Computed values

Sr2PdGa4Ge3 in P-4m2 / DFT (r2SCAN) / mean Bader charge (Sr) 1.40 e / mean Bader charge (Pd) -0.89 e / mean Bader charge (Ga) 0.04 e / mean Bader charge (Ge) -0.69 e
Ir4Ca2Ge3Sb in P-4m2 / DFT (r2SCAN) / mean Bader charge (Ca) 1.45 e / mean Bader charge (Ir) -1.11 e / mean Bader charge (Ge) 0.32 e / mean Bader charge (Sb) 0.57 e
Sr2C3 in Fdd2 / DFT (r2SCAN) / mean Bader charge (Sr) 1.44 e / mean Bader charge (C) -0.96 e
CoBa2N2 in I4/mmm / DFT (r2SCAN) / mean Bader charge (Ba) 1.38 e / mean Bader charge (Co) 0.43 e / mean Bader charge (N) -1.59 e
SnMoTi in I4/mmm / DFT (r2SCAN) / mean Bader charge (Ti) 1.11 e / mean Bader charge (Mo) -0.56 e / mean Bader charge (Sn) -0.55 e
Rh2HfYb in P4/mmm / DFT (r2SCAN) / mean Bader charge (Yb) 1.31 e / mean Bader charge (Hf) 1.68 e / mean Bader charge (Rh) -1.49 e
CoCu7Sr4Ba4O24 in Cm / DFT (r2SCAN) / mean Bader charge (Ba) 1.59 e / mean Bader charge (Sr) 1.64 e / mean Bader charge (Cu) 1.41 e / mean Bader charge (Co) 1.75 e / mean Bader charge (O) -1.02 e
Ni6ZnB2 in Immm / DFT (r2SCAN) / mean Bader charge (Ni) 0.03 e / mean Bader charge (Zn) 0.26 e / mean Bader charge (B) -0.23 e
Sc7CuS5 in Cmcm / DFT (r2SCAN) / mean Bader charge (Cu) -2.29 e / mean Bader charge (Sc) 1.50 e / mean Bader charge (S) -1.65 e
La2AsN in P2/c / r2SCAN+rVV10 / mean Bader charge (La) 1.71 e / mean Bader charge (As) -1.68 e / mean Bader charge (N) -1.74 e
Cd2Rh5La15 in R3m / DFT (r2SCAN) / mean Bader charge (La) 0.79 e / mean Bader charge (Rh) -1.92 e / mean Bader charge (Cd) -1.14 e
Fe2HfF8 in I-42m / r2SCAN+U / mean Bader charge (Fe) 1.64 e / mean Bader charge (Hf) 2.94 e / mean Bader charge (F) -0.78 e
Al2W in Cmcm / DFT (r2SCAN) / mean Bader charge (W) -2.92 e / mean Bader charge (Al) 1.46 e
manganese(II) iodate (Mn(IO3)2) in P2_1 / DFT (r2SCAN) / mean Bader charge (Mn) 1.63 e / mean Bader charge (I) 2.68 e / mean Bader charge (O) -1.17 e
AlFe9La2 in Cmmm / DFT (r2SCAN) / mean Bader charge (La) 1.33 e / mean Bader charge (Fe) -0.37 e / mean Bader charge (Al) 0.71 e
Cd2Tl3F7 in I4/mmm / DFT (r2SCAN) / mean Bader charge (Tl) 0.88 e / mean Bader charge (Cd) 1.49 e / mean Bader charge (F) -0.80 e
Zn3K2SiAs4 in C222 / DFT (r2SCAN) / mean Bader charge (K) 0.81 e / mean Bader charge (Zn) 0.55 e / mean Bader charge (Si) 0.97 e / mean Bader charge (As) -1.06 e
Rh6La4O19 in I23 / DFT (r2SCAN) / mean Bader charge (La) 2.25 e / mean Bader charge (Rh) 1.68 e / mean Bader charge (O) -1.00 e
IrSr3O6 in R-3 / DFT (r2SCAN) / mean Bader charge (Sr) 1.61 e / mean Bader charge (Ir) 2.28 e / mean Bader charge (O) -1.19 e
AlGa3Hf2 in Cmmm / DFT (r2SCAN) / mean Bader charge (Hf) 1.14 e / mean Bader charge (Ga) -0.80 e / mean Bader charge (Al) 0.14 e
NbNiRuIr in Pmmm / DFT (r2SCAN) / mean Bader charge (Nb) 1.46 e / mean Bader charge (Ni) -0.14 e / mean Bader charge (Ru) -0.36 e / mean Bader charge (Ir) -0.96 e
NbTcO4 in I41md / DFT (r2SCAN) / mean Bader charge (Nb) 2.69 e / mean Bader charge (Tc) 1.92 e / mean Bader charge (O) -1.15 e
double perovskite strontium copper tellurate / DFT (r2SCAN) / mean Bader charge (Sr) 1.64 e / mean Bader charge (Cu) 1.28 e / mean Bader charge (Te) 3.37 e / mean Bader charge (O) -1.32 e
PbSrK2Cl6 in P2_1/c / r2SCAN+rVV10 / mean Bader charge (K) 0.87 e / mean Bader charge (Sr) 1.62 e / mean Bader charge (Pb) 1.34 e / mean Bader charge (Cl) -0.78 e